Cu2MgSn [P4/mmm] / PET-OMAD-S (machine-learned potential) / volume of the conventional unit cell: 63.44 Å³ / number of formula units Z: 1
GaIn4Sc6Sn [I4/mmm] / DFT-PBEsol / unit cell volume: 504.8 Å³ / number of formula units Z: 2